DFT results

## monoclinic V₂CaO₆ in #15
DFT (r2SCAN) results
cV(298 K): 0.687 kJ/(kg K)

## rhombohedral MoO₂ in #160
r2SCAN+U+rVV10 results
electric field gradient (EFG) Vzz at molybdenum nuclei: -2.39 ×10²¹ V/m²
EFG asymmetry (Mo): 0.00
size of the Mo NMR quadrupolar coupling CQ: 1.27 MHz
highest nuclear quadrupole resonance frequency of molybdenum: 0.382 MHz

## hexagonal SnPdSc in #190, Cd_Pd center (10-fold site), 1/12 substitution
hybrid DFT (HSE06) results
remark: doubtful
substitutional energy: 1.85 eV

## trigonal Sb₄SiTe₇ in #164, p-type carriers
HSE06 with spin–orbit coupling results
thermopower at room temperature for a doping level of 1e+18 cm⁻³: 181 μV K⁻¹
thermopower at room temperature for a doping level of 1e+19 cm⁻³: 118 μV K⁻¹
thermopower at room temperature for a doping level of 1e+20 cm⁻³: 116 μV K⁻¹

## orthorhombic Ti₂MgO₅ in #36
hybrid DFT (HSE06) results
calculated minimum vertical gap between the valence and conduction bands: 4.51 eV
calculated Eg (with SOC): 4.49 eV
measured: Ti2MgO5 (Cmcm): band gap 3.6 eV (298 K)

## monoclinic OsRb₂O₂F₄ in #12
DFT (r2SCAN) results
Rb 4p electron count per atom (filled states): 6.0
Rb 4p-band center vs. VBM (occupied states): -9.39 eV
Os 5d electron count per atom (filled states): 5.1
Os 5d-band center vs. VBM (occupied states): -4.71 eV
O 2p electron count per atom (filled states): 4.7
O 2p-band center vs. VBM (occupied states): -3.45 eV

## YSc5N6 in C2/m, (10-1) surface, ending in YSc5N6 over YSc5N6, from the bulk band edges
hybrid DFT (HSE06) results
surface ionization potential (IP): 3.96 eV

## orthorhombic Tl₃KCl₄ in #65
r2SCAN with spin–orbit coupling results
spin splitting of the valence band: 0.00 meV
linear spin-splitting coefficient for holes: 0.00 eV Å
conduction band spin-splitting energy: 0.00 meV
conduction-band spin-splitting coefficient α: 0.00 eV Å

## Cs3BAs2 in C2/c
r2SCAN+rVV10 shifted to the HSE06 gap results
zero-frequency electronic refractive index: 2.24
ion-clamped dielectric constant: 5.00
refractive index at a wavelength of 589 nm: 2.56
long-wavelength refractive-index anisotropy: 0.566
birefringence at a wavelength of 589 nm: 1.018
photon energy at which the direct absorption coefficient reaches 1 μm⁻¹: 2.40 eV

## trigonal AlGa₅N₅As in #156, neutral V_As center, supercell of 48 atoms
DFT (r2SCAN) results
remark: doubtful
net spin magnetization integrated over the cell: 0.250 μB
largest local magnetic moment (spin contribution): 0.018 μB

## orthorhombic Ru₂FeTa₃ in #65
DFT (r2SCAN) results
density of electronic states at εF: 0.47 per eV per atom

## sulvanite-type TaCu₃S₄, (100) slab, top layer a half layer of Cu, then 2 S
DFT (r2SCAN) results
out-of-plane displacement of outer copper atoms (positive away from the slab centre): -0.28 Å

## tetragonal Au₂Ca₄N in #139
DFT (r2SCAN) results
nearest-neighbour bond length d(Ca–N): 2.37 Å
nearest-neighbour bond length d(Ca–Au): 3.01 Å

## hexagonal Ni₃Co₃Fe in #176
DFT (r2SCAN) results
ρ_calc: 9.05 g/cm^3
decomposition energy ΔEd (compound minus competing phases): 30 meV atom⁻¹
E_coh per atom: 4.74 eV atom⁻¹
N(EF): 0.58 per eV per atom

## cubic BiSr₃I₃ in #221
r2SCAN+rVV10 results
nearest-neighbour bond length d(Sr–Bi): 3.34 Å
nearest-neighbour bond length d(Sr–I): 3.34 Å

## cubic W₅Nb₁₁ in #221, neutral Cᵢ center, supercell of 32 atoms
hybrid DFT (HSE06) results
N(E) within ~0.4 eV of EF: 0.761 states/eV per atom

## trigonal ordered Ta₁.₇₅Nb₀.₂₅C in #156, N_C center (site 4 of 4), 1/16 substitution
MACE-MPA-0 (machine-learned potential) results
substitutional energy: -0.34 eV

## MoMnPt2 in P4/mmm
DFT (r2SCAN) results
ε2^inter(3 eV): 27
ε2^inter(5 eV): 8.4

## monoclinic MoInO₄ in #14, 300 K
r2SCAN+U results
100 × F_cubic/F_harmonic at classical thermal displacements: 15
four-phonon percentage of the total scattering rate of heat-carrying phonons: 5
Wigner coherence term as a percentage of total κL: 8

## triclinic ordered Sn₀.₅Ge₀.₅OF₂ in #2
hybrid DFT (HSE06) results
calculated bandgap energy: 4.16 eV

## LuCrO4 in I4122
r2SCAN with spin–orbit coupling results
orbital contribution to the Cr magnetic moment with spins oriented along the c axis: -0.012 μB
mL(Cr) with spins along the a direction: -0.017 μB

## tetragonal Al₄Nb₂La in #139
DFT (r2SCAN) results
density of electronic states at εF: 0.89 per eV per atom

## tetragonal Ga₄InAg₃La₂ in #115
DFT (r2SCAN) results
remark: metallic, and in good metals electrons carry most of the heat
Pugh's ductility index (B/G): 2.19
compressional wave velocity: 4.09 km/s
transverse sound velocity: 2.18 km/s
Debye velocity: 2.43 km/s
Debye characteristic temperature: 260 K
lower limit of lattice thermal conductivity: 0.61 W/(m·K)

## Ti3Mn2CuO in Imm2
DFT (r2SCAN) results
ρ_calc: 6.14 g/cm^3
E_coh per atom: 4.81 eV atom⁻¹
N(EF): 0.65 per eV per atom